## AlTlGeS3 in P21/m, S-on-Ge antisite (S_{Ge}), in the growth that favours it most
r²SCAN with HSE06 band edges results
charge-state 0 formation energy (E_F at the VB maximum): 1.86 eV
charge-state -1 formation energy (E_F at the VB maximum): 1.88 eV
charge-state -2 formation energy (E_F at the VB maximum): 1.93 eV

## Ni2Pd3 in C2/c
PBEsol+DMFT at 600 K with a fixed double counting, paramagnetic results
DMFT bandgap E_g in the PM phase: 0.0 eV
largest instantaneous local magnetic moment along one axis from DMFT: 1.06 μB
largest screened local moment along one axis from paramagnetic DMFT: 0.70 μB

## Co2Ca2SiC in Immm
r2SCAN results
Im ε_inter at ħω = 0.5 eV: 35
Im ε_inter at ħω = 0.75 eV: 13
Im ε_inter at ħω = 1 eV: 22
Im ε_inter at ħω = 1.25 eV: 15
Im ε_inter at ħω = 1.5 eV: 13
Im ε_inter at ħω = 2 eV: 10

## SrAg2SnBr6 in R-3
HSE06 results
calculated band gap: 3.62 eV

## Ba3OTe2 in P4/nmm
r2SCAN results
ρ_calc: 5.19 g cm⁻³
formation energy with respect to competing phases: 8 meV/atom
cohesive energy (E_coh): 4.61 eV per atom

## RuCrCa2O6 in P21/c
HSE06 results
largest unsigned sphere-projected magnetic moment among chromium sites: 2.35 μB
largest unsigned sphere-projected magnetic moment among ruthenium sites: 1.59 μB
largest unsigned sphere-projected magnetic moment among oxygen sites: 0.11 μB

## Ir2Os2LaSrSi4 in P4mm
r2SCAN results
magnetization M: 0.00 μ_B/atom

## PtYSr2O6 in P21/c
HSE06 results
calculated band gap: 0.80 eV

## Al2Ir2FeMnTi2 in P-4m2
PBEsol+DMFT results
long-time d-shell moment in the paramagnet (maximum over sites): 1.071 μB
largest instantaneous d-shell moment m_inst: 2.098 μB
mass enhancement factor: 1.755

## EuOHAt in Pnma
r2SCAN results
mean Bader effective charge Q_B of Eu: 1.55 e
mean Bader effective charge Q_B of O: -1.35 e
mean Bader effective charge Q_B of H: 0.55 e
mean Bader effective charge Q_B of At: -0.75 e

## CoPtNiSi3 in R3m
BLYP results
DOS within ~0.2 eV of E_F: 0.504 states/eV per atom

## NbS2 bilayer
r²SCAN+rVV10 results
normal stiffness K_n: 76.7 GPa/nm
interlayer shear force constant per unit area: 24.5 GPa/nm
gap between the layers' outermost nuclei: 2.92 Å

## Sr2Zr3O8 in C2/m, O vacancy, site 4i at 0.4 0 0.55
r²SCAN with HSE06 band edges results
remark: further charges may be stable
number of unpaired electrons (q = +2): 0.00
number of unpaired electrons (q = +1): 1
number of unpaired electrons (q = 0): 0.00

## RbCrUO6(OH)·H2O in P21/c
r2SCAN results
u_rms(Rb) along a at 298 K: 0.184 Å
√⟨u_b²⟩ of Rb at 298 K: 0.193 Å
root mean square atomic displacement (Rb, ∥ c, 298 K): 0.179 Å
u_rms(Cr) along a at 298 K: 0.140 Å
√⟨u_b²⟩ of Cr at 298 K: 0.114 Å
root mean square atomic displacement (Cr, ∥ c, 298 K): 0.106 Å

## Mo3TiS6Te2 in P3m1, +3% biaxial strain in the (0001) plane, other dimensions held
r²SCAN+D3(BJ) results
DOS within ~0.4 eV of E_F: 0.221 states/eV per atom
strain-induced change in total energy: 24.79 meV/atom
average in-plane stress (tensile positive): 6.226 GPa

## Rh6TiGe in P4/mmm
r2SCAN results
elastic shear modulus: 108 GPa
elastic modulus: 283 GPa
Poisson's ratio: 0.31
ρ_calc: 11 g cm⁻³
modulus of hydrostatic compression: 248 GPa
universal elastic anisotropy index: 1.4